Simulation summary

LaNiSi2 (Cmmm) by r²SCAN -> conventional cell volume (Z = 4) 289.6 Å³, volume per atom 18.10 Å³
CsNa2P (Fm-3m) by r²SCAN -> unit cell volume 434.7 Å³, number of atoms in the cell 16
cubic Ti4Re3Al (Im-3m, #229) by r²SCAN -> unit cell volume 242.1 Å³, number of atoms in the cell 16, volume per atom 15.13 Å³
rhombohedral NaNiAsO4 (R-3, #148) by PBEsol -> volume of the conventional unit cell (hexagonal axes) 556.5 Å³, number of atoms in the cell 42, volume per atom 13.25 Å³
cubic Mn3CrRu4 (Im-3m, #229) by PET-OMat-S (machine-learned potential) -> unit cell volume (Z = 2) 213.6 Å³
trigonal Ti4Si2CN (P-3m1, #164) by optB86b-vdW -> unit cell volume (8 atoms) 100.4 Å³, volume per atom 12.55 Å³
Sr2TiZrO6 (P4/mmm) by PBE -> volume of the unit cell (10 atoms) 134.9 Å³
monoclinic Ta5Nb (P2/m, #10) by PBEsol -> unit cell volume (Z = 1) 106.0 Å³, volume per atom 17.66 Å³
hexagonal Mg2IrGa3 (P6_3/mmc, #194) by r²SCAN -> unit cell volume (Z = 2) 196.1 Å³
monoclinic InPd2SnBi (C2/m, #12) by r²SCAN -> cell volume (Z = 4) 452.0 Å³
wurtzite InN (P63mc) by PBEsol -> cell volume (4 atoms) 61.34 Å³, volume per atom 15.34 Å³
trigonal antimony selenide bromide (P3m1, #156) by rev-vdW-DF2 -> volume of the unit cell (Z = 1) 89.33 Å³, volume per atom 29.78 Å³